- hexagonal CaPt3Sn2 (space group P6/mmm, no. 191): DFT (r2SCAN) energy above hull 169 meV/atom, cohesive energy 4.91 eV/atom, states at Fermi level 0.61 per eV per atom, unenhanced Sommerfeld coefficient 8.64 mJ/(mol K²), density 11.65 g/cm³, formation energy with spin-orbit coupling -0.604 eV/atom
- trigonal TiVCP (space group P-3m1, no. 164): DFT (r2SCAN) energy above hull 0.0 meV/atom, cohesive energy 6.06 eV/atom, states at Fermi level 0.26 per eV per atom, unenhanced Sommerfeld coefficient 2.48 mJ/(mol K²), density 5.01 g/cm³
- CaCu2Si (space group R3m): DFT (r2SCAN) energy above hull 53 meV/atom, cohesive energy 3.93 eV/atom, states at Fermi level 0.42 per eV per atom, unenhanced Sommerfeld coefficient 3.92 mJ/(mol K²), density 4.42 g/cm³
- orthorhombic ScNiIn2 (space group Cmcm, no. 63): DFT (r2SCAN) energy above hull 14 meV/atom, cohesive energy 3.82 eV/atom, states at Fermi level 0.41 per eV per atom, unenhanced Sommerfeld coefficient 3.88 mJ/(mol K²), density 7.29 g/cm³
- hexagonal LaFe4B (space group P6/mmm, no. 191): DFT (r2SCAN) energy above hull 105 meV/atom, cohesive energy 4.82 eV/atom, states at Fermi level 0.59 per eV per atom, unenhanced Sommerfeld coefficient 8.34 mJ/(mol K²), density 7.35 g/cm³
- LaThN2 (space group R-3m): DFT (r2SCAN) energy above hull 0.0 meV/atom, cohesive energy 6.56 eV/atom, states at Fermi level 0.33 per eV per atom, unenhanced Sommerfeld coefficient 3.16 mJ/(mol K²), density 9.24 g/cm³, formation energy with spin-orbit coupling -1.698 eV/atom
- NaAmS2 (space group R-3m): DFT (r2SCAN) energy above hull 0.0 meV/atom, cohesive energy 4.16 eV/atom, states at Fermi level 0.57 per eV per atom, unenhanced Sommerfeld coefficient 5.36 mJ/(mol K²), density 5.79 g/cm³, formation energy with spin-orbit coupling -1.882 eV/atom
- orthorhombic Ir2AuZn3 (space group Cmmm, no. 65): DFT (r2SCAN) energy above hull 0.0 meV/atom, cohesive energy 3.93 eV/atom, states at Fermi level 0.18 per eV per atom, unenhanced Sommerfeld coefficient 2.58 mJ/(mol K²), density 15.29 g/cm³, formation energy with spin-orbit coupling -0.234 eV/atom
- rhombohedral YPdGe2 (space group R-3m, no. 166): DFT (r2SCAN) energy above hull 60 meV/atom, cohesive energy 4.74 eV/atom, states at Fermi level 0.29 per eV per atom, unenhanced Sommerfeld coefficient 2.72 mJ/(mol K²), density 7.35 g/cm³
- tetragonal MnCu2Al3 (space group P4/mmm, no. 123): DFT (r2SCAN) energy above hull 18 meV/atom, cohesive energy 3.88 eV/atom, states at Fermi level 0.25 per eV per atom, unenhanced Sommerfeld coefficient 3.54 mJ/(mol K²), density 5.53 g/cm³
- rhombohedral Sr3Pd7Ga2 (space group R-3m, no. 166): DFT (r2SCAN) energy above hull 0.0 meV/atom, cohesive energy 4.05 eV/atom, states at Fermi level 0.32 per eV per atom, unenhanced Sommerfeld coefficient 9.1 mJ/(mol K²), density 8.14 g/cm³
- hexagonal LaPtCu (space group P63/mmc, no. 194): DFT (r2SCAN) energy above hull 36 meV/atom, cohesive energy 5.31 eV/atom, states at Fermi level 0.59 per eV per atom, unenhanced Sommerfeld coefficient 4.20 mJ/(mol K²), density 10.22 g/cm³, formation energy with spin-orbit coupling -0.790 eV/atom
- Sc2Ti4Sn3C3 (space group C2/c): DFT (r2SCAN) energy above hull 39 meV/atom, cohesive energy 5.75 eV/atom, states at Fermi level 0.35 per eV per atom, unenhanced Sommerfeld coefficient 9.8 mJ/(mol K²), density 5.87 g/cm³, formation energy with spin-orbit coupling -0.803 eV/atom
- trigonal ZnRu2O6 (space group P321, no. 150): DFT (r2SCAN) energy above hull 45 meV/atom, cohesive energy 4.61 eV/atom, states at Fermi level 0.10 per eV per atom, unenhanced Sommerfeld coefficient 2.16 mJ/(mol K²), density 6.58 g/cm³
- tetragonal Ba2In4GaAl3 (space group P-4m2, no. 115): DFT (r2SCAN) energy above hull 37 meV/atom, cohesive energy 3.13 eV/atom, states at Fermi level 0.25 per eV per atom, unenhanced Sommerfeld coefficient 5.9 mJ/(mol K²), density 5.51 g/cm³
- orthorhombic La4C2F5 (space group Immm, no. 71): DFT (r2SCAN) energy above hull 73 meV/atom, cohesive energy 6.01 eV/atom, states at Fermi level 0.21 per eV per atom, unenhanced Sommerfeld coefficient 5.4 mJ/(mol K²), density 5.47 g/cm³
- SnSb2Te3 (space group P-3m1): r²SCAN+rVV10 energy above hull 23 meV/atom, cohesive energy 2.91 eV/atom, states at Fermi level 0.50 per eV per atom, unenhanced Sommerfeld coefficient 7.02 mJ/(mol K²), density 6.47 g/cm³, formation energy with spin-orbit coupling -0.140 eV/atom
- Ce3RhPt2InPb2 (space group Amm2): DFT (r2SCAN) energy above hull 0.0 meV/atom, cohesive energy 5.02 eV/atom, states at Fermi level 1.08 per eV per atom, unenhanced Sommerfeld coefficient 22.86 mJ/(mol K²), density 11.28 g/cm³, formation energy with spin-orbit coupling -0.925 eV/atom
- tetragonal Ti3Se (space group I-4, no. 82): DFT (r2SCAN) energy above hull 0.0 meV/atom, cohesive energy 4.85 eV/atom, states at Fermi level 0.77 per eV per atom, unenhanced Sommerfeld coefficient 7.24 mJ/(mol K²), density 5.69 g/cm³
- cubic CoGe2 (space group Fm-3m, no. 225): DFT (r2SCAN) energy above hull 62 meV/atom, cohesive energy 4.17 eV/atom, states at Fermi level 0.42 per eV per atom, unenhanced Sommerfeld coefficient 2.94 mJ/(mol K²), density 7.72 g/cm³; vs measured: CoGe2 (face-centered orthorhombic): density 7.5 g/cm³
- Pt15AgZn4 (space group P4/mmm): DFT (r2SCAN) energy above hull 14 meV/atom, cohesive energy 4.99 eV/atom, states at Fermi level 0.82 per eV per atom, unenhanced Sommerfeld coefficient 38.8 mJ/(mol K²), density 18.31 g/cm³, formation energy with spin-orbit coupling -0.268 eV/atom
- hexagonal Hf2Co4P3 (space group P-62m, no. 189): DFT (r2SCAN) energy above hull 0.0 meV/atom, cohesive energy 5.59 eV/atom, states at Fermi level 0.36 per eV per atom, unenhanced Sommerfeld coefficient 7.65 mJ/(mol K²), density 10.16 g/cm³, formation energy with spin-orbit coupling -0.942 eV/atom
- tetragonal La2Au4GaSi3 (space group P-4m2, no. 115): DFT (r2SCAN) energy above hull 0.0 meV/atom, cohesive energy 4.55 eV/atom, states at Fermi level 0.36 per eV per atom, unenhanced Sommerfeld coefficient 8.5 mJ/(mol K²), density 10.17 g/cm³, formation energy with spin-orbit coupling -0.743 eV/atom
- Ag2BiSbSe4 (space group I-4m2): DFT (r2SCAN) energy above hull 49 meV/atom, cohesive energy 2.82 eV/atom, states at Fermi level 0.08 per eV per atom, unenhanced Sommerfeld coefficient 1.52 mJ/(mol K²), density 7.32 g/cm³, formation energy with spin-orbit coupling -0.201 eV/atom